Simulation summary

R3m NiS(11-20) on Fm-3m Cu(100), fit 2 / r2SCAN+rVV10 / work of separation (WoS): 2.02 J/m² / shortest nearest-neighbor distance across the interface: 2.25 Å
R-3m AgScO2(0001) on Pnma LaRhO3(110) / r2SCAN+rVV10 / work of separation (WoS): 2.09 J/m² / shortest nearest-neighbor distance across the interface: 2.14 Å / dipole potential step across the interface: -1.62 eV
BaTiO3(11-20) (R3m) with a ZnSe(110) (F-43m) overlayer, coincidence cell 2 / r2SCAN+rVV10 / work of separation (WoS): 0.753 J/m² / shortest nearest-neighbor distance across the interface: 1.95 Å / dipole potential step across the interface: 1.01 eV
AlP(110) (F-43m) with a LaN(100) (Fm-3m) overlayer / r2SCAN+rVV10 / work of separation (WoS): 1.24 J/m² / shortest nearest-neighbor distance across the interface: 1.92 Å / dipole potential step across the interface: -3.33 eV
SrGeTeO6(0001) (P312) with a Pd(111) (Fm-3m) overlayer / r2SCAN+rVV10 (remark: this method failed a lab check: work of separation) / work of separation (WoS): 0.50 J/m²
Ta2O5(100) (C2/c) with a Ca2SiO4(010) (Pnma) overlayer / r2SCAN+rVV10 / work of separation (WoS): 1.58 J/m² / shortest nearest-neighbor distance across the interface: 2.03 Å / dipole potential step across the interface: -1.99 eV
Ca2GeO4(101) (Pnma) with a LuVO4(100) (I4_1/amd) overlayer / r2SCAN+rVV10 / work of separation (WoS): 1.25 J/m² / shortest nearest-neighbor distance across the interface: 2.18 Å / dipole potential step across the interface: 2.79 eV
P3121 Te(10-10) on I4mm Pb2ZrTiO6(110) [perovskite (100)] / r2SCAN+rVV10 / work of separation (WoS): 0.44 J/m² / shortest nearest-neighbor distance across the interface: 2.81 Å
InP(110) (F-43m) with a BiScO3(010) (Cc) overlayer / r2SCAN+rVV10 / work of separation (WoS): 0.97 J/m² / shortest nearest-neighbor distance across the interface: 2.11 Å / dipole potential step across the interface: -1.19 eV
Fm-3m Pd(110) on F-43m AlSb(110), fit 2 / r2SCAN+rVV10 (remark: this method failed a lab check: work of separation) / work of separation (WoS): 3.09 J/m²
Fm-3m CdO(100) on Pmc21 InGaN2(010) [wurtzite (10-10)] / r2SCAN+rVV10 / work of separation (WoS): 1.43 J/m² / shortest nearest-neighbor distance across the interface: 2.21 Å / dipole potential step across the interface: -1.09 eV
CuInSe2(110) (I-42d) with a KLaS2(10-14) (R-3m) overlayer / r2SCAN+rVV10 / work of separation (WoS): 0.548 J/m² / shortest nearest-neighbor distance across the interface: 2.21 Å / dipole potential step across the interface: -1.32 eV
TiO2(112) (I4_1/amd) with a LaMg(100) (Pm-3m) overlayer / r2SCAN+rVV10 (remark: this method failed a lab check: work of separation) / work of separation (WoS): 2.20 J/m²
P63/mmc Mg(0001) on I4/mmm Ba2ZrS4(001) / r2SCAN+rVV10 (remark: this method failed a lab check: work of separation) / work of separation (WoS): 0.671 J/m²
AlSb(111)A (F-43m) with an Al(111) (Fm-3m) overlayer, coincidence cell 4 / r2SCAN+rVV10 (remark: this method failed a lab check: work of separation) / work of separation (WoS): 0.904 J/m²
W(110) on a HfSi(210) (FeB structure) substrate / r2SCAN+rVV10 / interfacial cleavage energy: 4.23 J/m² / interfacial work of adhesion (bounded above by 2γ of the metal): 4.23 J/m² / θc: 85 ° / interface spacing: 1.91 Å
CuZn(110) on a V-terminated V3Si(111) (A15 structure) substrate / r2SCAN+rVV10 / interfacial cleavage energy: 3.71 J/m² / interfacial work of adhesion (bounded above by 2γ of the metal): 3.23 J/m² / θc: 0 ° / interface spacing: 1.69 Å
BaSb2O6(11-20) (P-31m) with a TiO2(100) (P4_2/mnm) overlayer / r2SCAN+rVV10 / work of separation (WoS): 0.970 J/m² / shortest nearest-neighbor distance across the interface: 1.95 Å / dipole potential step across the interface: 1.49 eV
SiC2N4(110) (Pn-3m) with an AlInP2(100) (P-4m2) [zincblende (110)] overlayer / r2SCAN+rVV10 / work of separation (WoS): 0.76 J/m² / shortest nearest-neighbor distance across the interface: 1.93 Å / dipole potential step across the interface: 0.71 eV
SeO2(100) (P4_2/mbc) with an YSi2(10-11) (P6/mmm) overlayer / r2SCAN+rVV10 (remark: this method failed a lab check: work of separation) / work of separation (WoS): 0.659 J/m²
CuInS2(110) (I-42d) with a SrTiO3(110) (Pm-3m) overlayer / r2SCAN+rVV10 / work of separation (WoS): 1.15 J/m² / shortest nearest-neighbor distance across the interface: 2.23 Å / dipole potential step across the interface: -0.93 eV
MnGa(001) (P4/mmm) with an IrO2(110) (P4_2/mnm) overlayer / r2SCAN+rVV10 / work of separation (WoS): 3.85 J/m² / shortest nearest-neighbor distance across the interface: 1.86 Å
La2O3(0001) (P-3m1) with a FeNi(100) (P4/mmm) overlayer / r2SCAN+rVV10 (remark: this method failed a lab check: work of separation) / work of separation (WoS): 1.83 J/m²
Pbam PbZrO3(001) on I-42m Cu2HgSiTe4(001) / r2SCAN+rVV10 / work of separation (WoS): 0.76 J/m² / shortest nearest-neighbor distance across the interface: 1.91 Å / dipole potential step across the interface: -0.28 eV